formula & method & remark & highest zone-center phonon frequency [cm⁻¹] \\
\hline
chalcopyrite AgAlTe$_2$ & DFT (PBEsol) & without LO-TO splitting & 312 \\